GaY4PTe2 (P2/m, no. 10)
functional: r2SCAN+rVV10
energy above the ground-state hull: 40 meV/atom
atomisation energy per atom: 5.10 eV per atom
density of states at the Fermi level: 0.23 per eV per atom
γ_bare: 4.40 mJ/(mol K²)
volumetric mass density: 5.55 g/cm^3
formation energy with SOC: -1.479 eV per atom

Al3CuMg (Pnma, no. 62)
functional: DFT-r2SCAN
energy above the ground-state hull: 41 meV/atom
atomisation energy per atom: 3.39 eV per atom
density of states at the Fermi level: 0.26 per eV per atom
γ_bare: 3.05 mJ/(mol K²)
volumetric mass density: 3.34 g/cm^3

Y11Fe4In9 (Cmmm)
functional: DFT-r2SCAN
energy above the ground-state hull: 98 meV/atom
atomisation energy per atom: 3.97 eV per atom
density of states at the Fermi level: 0.49 per eV per atom
γ_bare: 28.1 mJ/(mol K²)
volumetric mass density: 6.40 g/cm^3

Zn5Au4Ag (P4/mmm, no. 123)
functional: DFT-r2SCAN
energy above the ground-state hull: 18 meV/atom
atomisation energy per atom: 2.58 eV per atom
density of states at the Fermi level: 0.23 per eV per atom
γ_bare: 5.3 mJ/(mol K²)
volumetric mass density: 13.03 g/cm^3
formation energy with SOC: -0.191 eV per atom

Ga12Mo (Im-3m, no. 229)
functional: DFT-r2SCAN
energy above the ground-state hull: 28 meV/atom
atomisation energy per atom: 3.09 eV per atom
density of states at the Fermi level: 0.14 per eV per atom
γ_bare: 4.3 mJ/(mol K²)
volumetric mass density: 6.73 g/cm^3

Ru6Hf5Sb (Immm, no. 71)
functional: DFT-r2SCAN
energy above the ground-state hull: 25 meV/atom
atomisation energy per atom: 6.76 eV per atom
density of states at the Fermi level: 0.42 per eV per atom
γ_bare: 11.9 mJ/(mol K²)
volumetric mass density: 13.4 g/cm^3
formation energy with SOC: -0.753 eV per atom

Pt4NiSr2Sb3 (P-4m2, no. 115)
functional: DFT-r2SCAN
energy above the ground-state hull: 37 meV/atom
atomisation energy per atom: 4.61 eV per atom
density of states at the Fermi level: 0.53 per eV per atom
γ_bare: 12.4 mJ/(mol K²)
volumetric mass density: 10.42 g/cm^3
formation energy with SOC: -0.715 eV per atom

GaFeMg (P4/nmm, no. 129)
functional: DFT-r2SCAN
energy above the ground-state hull: 95 meV/atom
atomisation energy per atom: 3.12 eV per atom
density of states at the Fermi level: 0.59 per eV per atom
γ_bare: 4.17 mJ/(mol K²)
volumetric mass density: 5.18 g/cm^3